r2SCAN meta-GGA gives La3B2N4 (Immm) a bare Drude plasma energy of 2.45 eV, a minimum unscreened ħω_p over polarizations of 1.83 eV, a lowest plasmon frequency of 12.94 eV, an interband absorption onset energy of 0.36 eV, an absorptance averaged over the solar spectrum in the opaque limit of 73 % and a T_lum (film thickness 10 nm) of 68 %.

r2SCAN meta-GGA predicts that Y₂GaAs (Cmcm, No. 63) has a bare Drude plasma energy of 2.75 eV, a minimum unscreened ħω_p over polarizations of 1.18 eV, a lowest plasmon frequency of 15.05 eV, an absorptance averaged over the solar spectrum in the opaque limit of 59 %, a T_lum (film thickness 10 nm) of 34 % and a width of the hyperbolic frequency range of 0.18 eV.

r2SCAN meta-GGA gives CoCrN₂ (R3m, No. 160) a bare Drude plasma energy of 3.04 eV, a minimum unscreened ħω_p over polarizations of 2.11 eV, a lowest plasmon frequency of 10.36 eV, an absorptance averaged over the solar spectrum in the opaque limit of 48 %, a T_lum (film thickness 10 nm) of 27 % and a width of the hyperbolic frequency range of 0.00 eV.

r2SCAN meta-GGA predicts that Sr2Ni2Rh (Immm) has a bare Drude plasma energy of 3.30 eV, a minimum unscreened ħω_p over polarizations of 1.38 eV, a lowest plasmon frequency of 6.84 eV, a −ε_1/ε_2 at 633 nm of 0.04, an absorptance averaged over the solar spectrum in the opaque limit of 46 % and a T_lum (film thickness 10 nm) of 31 %.

r2SCAN meta-GGA gives Er₂Ni₂Pb (Cmmm, No. 65) a bare Drude plasma energy of 4.77 eV, a minimum unscreened ħω_p over polarizations of 2.70 eV, a lowest plasmon frequency of 13.96 eV, a −ε_1/ε_2 at 633 nm of 0.14, an absorptance averaged over the solar spectrum in the opaque limit of 41 % and a T_lum (film thickness 10 nm) of 30 %.

r2SCAN meta-GGA predicts that BaAgAu (P6̄m2, No. 187) has a bare Drude plasma energy of 3.94 eV, a minimum unscreened ħω_p over polarizations of 3.06 eV, a lowest plasmon frequency of 7.32 eV, a −ε_1/ε_2 at 633 nm of 0.41, an absorptance averaged over the solar spectrum in the opaque limit of 47 % and a T_lum (film thickness 10 nm) of 36 %.

r2SCAN meta-GGA gives SrZnSn₃ (I4mm, No. 107) a bare Drude plasma energy of 6.14 eV, a minimum unscreened ħω_p over polarizations of 2.39 eV, a lowest plasmon frequency of 12.08 eV, an absorptance averaged over the solar spectrum in the opaque limit of 36 %, a T_lum (film thickness 10 nm) of 18 % and a width of the hyperbolic frequency range of 0.62 eV.

r2SCAN meta-GGA gives Zr₃Pt₂AuZn₃ (P6̄2m, No. 189) a bare Drude plasma energy of 3.49 eV, a minimum unscreened ħω_p over polarizations of 2.21 eV, a lowest plasmon frequency of 13.51 eV, an absorptance averaged over the solar spectrum in the opaque limit of 42 %, a T_lum (film thickness 10 nm) of 18 % and a width of the hyperbolic frequency range of 0.00 eV.

r2SCAN meta-GGA predicts that Sc5MgP6 (C2/m) has a bare Drude plasma energy of 2.94 eV, a lowest plasmon frequency of 17.49 eV, an interband absorption onset energy of 0.37 eV, an absorptance averaged over the solar spectrum in the opaque limit of 60 %, a T_lum (film thickness 10 nm) of 41 % and a width of the hyperbolic frequency range of 0.00 eV.

r2SCAN meta-GGA gives Ba₃In₃Sn₈ (Immm, No. 71) a bare Drude plasma energy of 3.83 eV, a minimum unscreened ħω_p over polarizations of 2.95 eV, a lowest plasmon frequency of 11.12 eV, a −ε_1/ε_2 at 633 nm of 0.45, an absorptance averaged over the solar spectrum in the opaque limit of 33 % and a T_lum (film thickness 10 nm) of 22 %.

r2SCAN meta-GGA predicts that CaY₂Mg (P4mm, No. 99) has a bare Drude plasma energy of 2.40 eV, a minimum unscreened ħω_p over polarizations of 2.09 eV, a lowest plasmon frequency of 10.70 eV, a −ε_1/ε_2 at 633 nm of 0.24, an absorptance averaged over the solar spectrum in the opaque limit of 41 % and a T_lum (film thickness 10 nm) of 32 %.

r2SCAN meta-GGA gives Zr₁₂RhIn₃ (P4/mmm, No. 123) a bare Drude plasma energy of 2.54 eV, a minimum unscreened ħω_p over polarizations of 2.02 eV, a lowest plasmon frequency of 15.13 eV, a −ε_1/ε_2 at 633 nm of 0.23, an absorptance averaged over the solar spectrum in the opaque limit of 36 % and a T_lum (film thickness 10 nm) of 22 %.

r2SCAN meta-GGA gives Pt₂Cu₂Au (Cmmm, No. 65) a bare Drude plasma energy of 6.52 eV, a minimum unscreened ħω_p over polarizations of 5.19 eV, a −ε_1/ε_2 at 633 nm of 0.77, an absorptance averaged over the solar spectrum in the opaque limit of 28 %, a T_lum (film thickness 10 nm) of 24 % and a width of the hyperbolic frequency range of 0.00 eV.

r2SCAN meta-GGA gives Ti₂VAuC (P4/mmm, No. 123) a bare Drude plasma energy of 2.70 eV, a lowest plasmon frequency of 10.80 eV, an absorptance averaged over the solar spectrum in the opaque limit of 47 %, a T_lum (film thickness 10 nm) of 19 % and an absorptive part ε_2 of the interband dielectric function averaged from 800 to 2500 nm of 25.

r2SCAN meta-GGA predicts that Sc5Hf2Zr4 (C2/m) has a bare Drude plasma energy of 2.83 eV, a minimum unscreened ħω_p over polarizations of 2.35 eV, a lowest plasmon frequency of 6.95 eV, an absorptance averaged over the solar spectrum in the opaque limit of 43 %, a T_lum (film thickness 10 nm) of 22 % and a width of the hyperbolic frequency range of 0.00 eV.

r2SCAN meta-GGA predicts that Sc₂VIr₅B₂ (P4/mbm, No. 127) has a bare Drude plasma energy of 2.38 eV, a minimum unscreened ħω_p over polarizations of 0.66 eV, a lowest plasmon frequency of 22.10 eV, an absorptance averaged over the solar spectrum in the opaque limit of 47 %, a T_lum (film thickness 10 nm) of 16 % and a width of the hyperbolic frequency range of 0.20 eV.

r2SCAN meta-GGA gives RhPd₂Al₃ (P3̄m1, No. 164) a bare Drude plasma energy of 6.80 eV, a lowest plasmon frequency of 19.05 eV, a −ε_1/ε_2 at 633 nm of 0.89, an absorptance averaged over the solar spectrum in the opaque limit of 33 %, a T_lum (film thickness 10 nm) of 57 % and a width of the hyperbolic frequency range of 0.00 eV.

r2SCAN meta-GGA predicts that Ti4SnC2P (P-6m2) has a bare Drude plasma energy of 3.00 eV, a minimum unscreened ħω_p over polarizations of 1.73 eV, a lowest plasmon frequency of 16.28 eV, an absorptance averaged over the solar spectrum in the opaque limit of 47 %, a T_lum (film thickness 10 nm) of 27 % and a width of the hyperbolic frequency range of 0.00 eV.

r2SCAN meta-GGA gives Nb₃Ir₂Pt (P4/mmm, No. 123) a bare Drude plasma energy of 6.78 eV, a minimum unscreened ħω_p over polarizations of 6.02 eV, a lowest plasmon frequency of 13.41 eV, an absorptance averaged over the solar spectrum in the opaque limit of 37 %, a T_lum (film thickness 10 nm) of 14 % and a width of the hyperbolic frequency range of 0.00 eV.

r2SCAN meta-GGA gives LaRuIr₂Ga₄ (R3̄m, No. 166) a bare Drude plasma energy of 3.81 eV, a minimum unscreened ħω_p over polarizations of 2.43 eV, a lowest plasmon frequency of 16.44 eV, an absorptance averaged over the solar spectrum in the opaque limit of 46 %, a T_lum (film thickness 10 nm) of 29 % and a width of the hyperbolic frequency range of 0.00 eV.

r2SCAN+rVV10 predicts that Ba₄Pt₂Cl (R3̄m, No. 166) has a bare Drude plasma energy of 2.38 eV, a minimum unscreened ħω_p over polarizations of 1.06 eV, a lowest plasmon frequency of 5.99 eV, a −ε_1/ε_2 at 633 nm of 0.26, an absorptance averaged over the solar spectrum in the opaque limit of 61 % and a T_lum (film thickness 10 nm) of 75 %.

r2SCAN meta-GGA gives VIrGe (P-6m2) a bare Drude plasma energy of 4.16 eV, a minimum unscreened ħω_p over polarizations of 3.01 eV, a lowest plasmon frequency of 20.65 eV, an absorptance averaged over the solar spectrum in the opaque limit of 45 %, a T_lum (film thickness 10 nm) of 19 % and a width of the hyperbolic frequency range of 0.00 eV.

r2SCAN meta-GGA gives Pd2PtZn4 (Cmmm) a bare Drude plasma energy of 5.31 eV, a minimum unscreened ħω_p over polarizations of 4.18 eV, a lowest plasmon frequency of 12.04 eV, a −ε_1/ε_2 at 633 nm of 0.93, an absorptance averaged over the solar spectrum in the opaque limit of 31 % and a T_lum (film thickness 10 nm) of 35 %.

r2SCAN meta-GGA predicts that Ca₂Pt₄AuGa₃ (P4̄m2, No. 115) has a bare Drude plasma energy of 4.42 eV, a minimum unscreened ħω_p over polarizations of 4.22 eV, a lowest plasmon frequency of 12.85 eV, a −ε_1/ε_2 at 633 nm of 0.43, an absorptance averaged over the solar spectrum in the opaque limit of 37 % and a T_lum (film thickness 10 nm) of 29 %.

r2SCAN meta-GGA gives Ti₂Ir₃Al (Cmmm, No. 65) a bare Drude plasma energy of 4.00 eV, a minimum unscreened ħω_p over polarizations of 2.49 eV, a lowest plasmon frequency of 19.71 eV, an absorptance averaged over the solar spectrum in the opaque limit of 46 %, a T_lum (film thickness 10 nm) of 22 % and a width of the hyperbolic frequency range of 0.00 eV.

r2SCAN meta-GGA predicts that La₄P₃O₄ (Amm2, No. 38) has a bare Drude plasma energy of 1.57 eV, a minimum unscreened ħω_p over polarizations of 0.21 eV, a lowest plasmon frequency of 1.12 eV, an interband absorption onset energy of 2.92 eV, a transparency bandwidth above the plasmon resonance of 1.80 eV and an absorptance averaged over the solar spectrum in the opaque limit of 74 %.

r2SCAN meta-GGA predicts that YCu₄Ga₈ (I4/mmm, No. 139) has a bare Drude plasma energy of 5.49 eV, a minimum unscreened ħω_p over polarizations of 5.43 eV, a lowest plasmon frequency of 14.74 eV, a −ε_1/ε_2 at 633 nm of 0.45, an absorptance averaged over the solar spectrum in the opaque limit of 27 % and a T_lum (film thickness 10 nm) of 11 %.

r2SCAN meta-GGA predicts that TiPd2Cu (P4/mmm) has a bare Drude plasma energy of 4.13 eV, a minimum unscreened ħω_p over polarizations of 3.63 eV, a lowest plasmon frequency of 10.14 eV, an absorptance averaged over the solar spectrum in the opaque limit of 45 %, a T_lum (film thickness 10 nm) of 19 % and a width of the hyperbolic frequency range of 0.00 eV.

r2SCAN meta-GGA gives Ta₂PtGa₃ (P6₃/mmc, No. 194) a bare Drude plasma energy of 3.19 eV, a minimum unscreened ħω_p over polarizations of 2.93 eV, a lowest plasmon frequency of 18.35 eV, an absorptance averaged over the solar spectrum in the opaque limit of 46 %, a T_lum (film thickness 10 nm) of 23 % and a width of the hyperbolic frequency range of 0.00 eV.

r2SCAN meta-GGA gives Ca₂Mg₃Cu (P6₃/mmc, No. 194) a bare Drude plasma energy of 4.48 eV, a minimum unscreened ħω_p over polarizations of 4.37 eV, a lowest plasmon frequency of 10.35 eV, a −ε_1/ε_2 at 633 nm of 2.0, an absorptance averaged over the solar spectrum in the opaque limit of 22 % and a T_lum (film thickness 10 nm) of 46 %.

r2SCAN meta-GGA gives Hf₆N₅ (C2/m, No. 12) a bare Drude plasma energy of 4.05 eV, a minimum unscreened ħω_p over polarizations of 3.54 eV, a lowest plasmon frequency of 19.20 eV, a −ε_1/ε_2 at 633 nm of 0.38, an absorptance averaged over the solar spectrum in the opaque limit of 35 % and a T_lum (film thickness 10 nm) of 19 %.

r2SCAN meta-GGA predicts that Sc₂VCo₃ (P6₃/mmc, No. 194) has a bare Drude plasma energy of 2.61 eV, a minimum unscreened ħω_p over polarizations of 2.40 eV, a lowest plasmon frequency of 10.38 eV, an absorptance averaged over the solar spectrum in the opaque limit of 40 %, a T_lum (film thickness 10 nm) of 16 % and a width of the hyperbolic frequency range of 0.00 eV.